Simulation summary

PBE+D3(BJ) run on TaWS2Se2 (P3m1) finished: conventional cell volume = 231.5 Å³, number of atoms in the cell = 12, volume per atom = 19.29 Å³